Calculated properties

GGA-PBEsol gives Ag$_2$Al$_2$STe$_3$ in C2 a cell volume V of 436.7 Å³, a number of atoms in the cell of 16 and a volume per atom of 27.30 Å³.
PET-MAD-S 1.6 (machine-learned potential) predicts that GeSn$_7$ in Cm has a unit cell volume (16 atoms) of 542.6 Å³.
PET-OMAD-S (machine-learned potential) predicts that AlC$_2$V in P3m1 has a volume of the unit cell (Z = 2) of 83.24 Å³.
r2SCAN+rVV10 predicts that Se$_{22}$W$_7$ in P1 has a unit cell volume (29 atoms) of 721.8 Å³.
r2SCAN+U predicts that MoO$_6$Ra$_2$W in I4/mmm has a unit-cell volume of 285.4 Å³ and a number of formula units Z of 2.
HSE gives cristobalite-type AsBO$_4$ a unit cell volume of 139.6 Å³ and a number of formula units Z of 2.
PET-MAD-S 1.6+D3(BJ) (machine-learned potential) gives Al$_4$N$_8$Sc$_3$Y in R$\bar{3}$m a unit cell volume (hexagonal axes) of 482.7 Å³ and a number of formula units Z of 3.
GGA-PBE predicts that Mn$_3$Si in Fm$\bar{3}$m (remark: doubtful) has a volume of the conventional unit cell of 179.6 Å³, a number of atoms in the cell of 16 and a volume per atom of 11.23 Å³.